{"formula": "amorphous LaAlO3", "case": "Ti on Al's site, mean over sites", "xc": "HSE06 hybrid DFT", "remark": "this method failed its lab check; a learned potential made the glass", "transition level above valence band (+1/0) [eV]": 3.51, "transition level below conduction band (+1/0) [eV]": 1.76, "transition level above valence band (0/-1) [eV]": 4.74, "transition level below conduction band (0/-1) [eV]": 0.52}
{"formula": "Pt2NiAl3", "sg": "Fmmm", "xc": "LAK", "formation energy [eV/atom]": -0.7}
{"formula": "WIrNi2", "sg": "I4/mmm", "case": "lattice fixed to that of WCoNi2", "xc": "DFT (PBEsol)", "magnetic moment [μB/atom]": 0.0}
{"formula": "ZrS3", "sg": "P21/m", "case": "S-site As, 2e site (0.03, 0.25, 0.83)", "xc": "r2SCAN+rVV10 with HSE06 band edges", "zero phonon line (hole capture at charge -1) [eV]": 1.32, "relaxation energy (hole capture at charge -1) [eV]": 0.27, "mean phonon energy (hole capture at charge -1) [meV]": 32, "lower bound on the Huang Rhys factor (hole capture at charge -1)": 8.4, "classical barrier to nonradiative capture (hole capture at charge -1) [eV]": 1.04, "emission peak if radiative (hole capture at charge -1) [eV]": 1.05}
{"formula": "ZrNbSi2", "sg": "Pmc21", "xc": "r2SCAN meta-GGA", "states at the Fermi level [per eV per atom]": 0.45}
{"formula": "BaNb2V2O11", "sg": "R-3m", "xc": "r2SCAN meta-GGA", "highest mode slope [cm-1/GPa]": 8.7, "highest mode Gruneisen parameter": 0.76, "least Gruneisen parameter of modes from 50 cm-1": -5.5, "bulk modulus [GPa]": 90}
{"formula": "Ba3PoSe2", "sg": "P-3m1", "xc": "r2SCAN+rVV10", "electron effective mass [m_e]": 0.41}
{"formula": "B1 HoN", "case": "holes", "xc": "r2SCAN + spin-orbit coupling", "remark": "The undoped crystal's own electrons and holes change the coefficient by 10 μV/K or more up to 10¹⁹ per cm³ at 600 K and up to 10²⁰ at 900 K, and the second set's often at heavier doping and lower temperature too. Those values, of which some even have their sign reversed, hang on the gap, and on giving electrons and holes the same relaxation time. r2SCAN usually makes a gap too narrow. In the DFT code and without spin-orbit coupling, HSE06 gives these bands a gap of 0.89 eV", "Seebeck coefficient at 900 K (doping 1e+18 per cm³) [μV/K]": -123, "Seebeck coefficient at 900 K (doping 1e+19 per cm³) [μV/K]": 72, "Seebeck coefficient at 900 K (doping 1e+20 per cm³) [μV/K]": 278, "Seebeck coefficient at 900 K (doping 1e+21 per cm³) [μV/K]": 151}